| Formula | Space group | System | Method | Remark | Result |
|---|---|---|---|---|---|
| FeNbO4 | C2/m | (010) surface, ending in FeNbO4 over FeNbO4 | r2SCAN+U | - | position of filled surface states above the valence band edge 0.21 eV; scalar surface stress ½ Tr f (positive if tensile) 1.8 N/m |
| Ba₂Bi₂O₂Te₃ | C2/m, #12 | - | r2SCAN+rVV10 | - | electron effective mass 0.33 m_e |
| Fr₄Na₄Te₃Se | I4mm, #107 | - | DFT-r2SCAN | - | calculated E_gap 2.17 eV |
| SrFeOsO6 | P312 | - | DFT-r2SCAN | doubtful: the cell isn't fully relaxed | largest atomic spin magnetic moment 2.880 μB; ΔH_mix relative to SrOs₂O₆ (P3̄1m) and SrFe₂O₆ (P3̄1m) -22.49 meV atom⁻¹ |
| C₆H₄Cl₂MnN₂ | P2₁/c, #14 | - | r2SCAN+rVV10 | - | H 1s PDOS per atom integrated over occupied states 0.7; normalized first moment of the occupied H 1s projected density of states about the VBM -6.58 eV; Cl 3p PDOS per atom integrated over occupied states 5.6; normalized first moment of the occupied Cl 3p projected density of states about the VBM -2.99 eV |
| Cu₄Zn₅Ga | C2/m, #12 | - | DFT-r2SCAN | - | volume-normalized absorption cross section of a small nanosphere in water (400–700 nm) 15 μm²/μm³; volume-normalized absorption cross section of a small nanosphere in water (700–1350 nm) 2.4 μm²/μm³ |
| Ba₃Zn₂Ge₂ | Immm, #71 | - | DFT-r2SCAN | - | frequency of the lowest Γ-point optical mode (negative values denote imaginary frequencies) 47.25 cm^-1 |
| film of rhombohedral Ni₃C(112̄3) on cubic YH₂(110) | - | - | r2SCAN+rVV10 | - | ideal work of separation 2.59 J/m²; minimum interfacial distance 1.56 angstrom; contact potential difference 3.56 eV |
| KCo₂MnCl₈ | R3̄, #148 | - | DFT-r2SCAN | - | Curie temperature 249 K; mean-field ordering temperature 424 K; Curie–Weiss temperature -402 K; magnon bandwidth 69 meV |
| NdCdCr₂O₈ | I4̄m2, #119 | - | r2SCAN+U | - | ΔEf -2.16 eV per atom |
| Ba₂SrNbO₆ | C2/m, #12 | - | DFT-r2SCAN | - | d ln M/d ln V 0.28; bulk modulus under hydrostatic loading 101 GPa |
| L12 FePd₃ | - | uniaxial strain ε = -1.6% along [110] | DFT-r2SCAN | - | mean atomic volume 14.3 Å³ per atom |
| sodium hexafluorohafnate | P6̄2m, #189 | - | DFT-PBEsol | - | frequency of the lowest Γ-point optical mode (negative values denote imaginary frequencies) 56.57 cm^-1; average high-frequency dielectric constant 2.381; static refractive index n(0) averaged over directions 1.543; optical anisotropy Δn (ne − no) 0.053 |
| Sr₂InO₃Br | P4/nmm, #129 | - | r2SCAN+rVV10 | - | conduction-band effective mass parallel to the ab plane 0.31 m_e; conduction-band effective mass along c 0.56 m_e |
| Nd2W3O12 | C2/c | - | DFT-HSE06 | 4f levels left out | calculated minimum direct band gap 5.36 eV; calculated Eg (with SOC) 5.23 eV; calculated smallest direct gap including spin–orbit coupling (SOC) 5.31 eV |
| Rb₂PbPuBr₈ | P2/m, #10 | - | r2SCAN+U | - | magnitude of the spin contribution to the plutonium magnetic moment in the presence of SOC 3.85 μB; net spin magnetic moment including spin–orbit interaction 3.88 μB per formula unit |
| RuInSn | P4/nmm, #129 | - | DFT-r2SCAN | - | bare plasma frequency ωpl 3.97 eV; Fermi velocity vF (rms) 6.52 ×10⁵ m/s; ρλ 20.7 ×10⁻¹⁶ Ω m²; ħω_p,min 3.97 eV; maximum plasma frequency 3.98 eV; product of bulk resistivity and mean free path (ρ0λ) along the optimal axis 20.2 ×10⁻¹⁶ Ω m² |
| AuIrF₆ | P1̄, #2 | - | DFT-r2SCAN | - | ΔEf -1.40 eV per atom |
| Cs₄Pr₃DyS₈ | R3̄m, #166 | - | r2SCAN+rVV10 | - | energy separation ΔE to the next valence band 0.00 eV |
| MgHf2ZrRh4 | R-3m | - | DFT-r2SCAN | elastically unstable | stiffness matrix element C11 229 GPa; stiffness matrix element C12 159 GPa; stiffness matrix element C13 127 GPa; stiffness matrix element C33 264 GPa; stiffness matrix element C44 3.4 GPa; stiffness matrix element C14 -36.6 GPa |
| SrGaAlS₄ | P4/nbm, #125 | - | DFT-PBEsol | without LO-TO splitting | highest phonon wavenumber at q = 0 (without LO–TO splitting) 479 cm^-1 |
| film of rock-salt InTe(100) on cubic SrTiO₃(100) | - | - | r2SCAN+rVV10 | - | minimum interfacial distance 2.09 angstrom; dipole potential step across the interface 1.80 eV |
| CoPtPd₂Si₅ | P3m1, #156 | uniaxial strain ε = +3% along [0001] | rev-vdW-DF2 | - | calculated E_gap 0.00 eV |
| YSc₂Pd₄Zn | R3̄m, #166 | - | DFT-r2SCAN | - | ΔEf -0.81 eV per atom |